We ran PBEsol on Co₃Ru₇Nb₂ (No. 6) (remark: another spin order may be lower) and found that its total spin moment is 0.65 μB per formula unit. When VPt4 (I4/m) is calculated with r²SCAN, the total spin moment is 0.00 μB per formula unit.